Simulation summary

Crystal; Space group; Case; Functional; Energy relative to the unstrained cell [meV/atom]; Uniaxial stress, positive in tension [GPa]
AlBaSiH; P3m1; under uniaxial strain of -2.4% in the [0001] direction, other dimensions fixed; revPBE+D3(BJ); 2.507; -1.582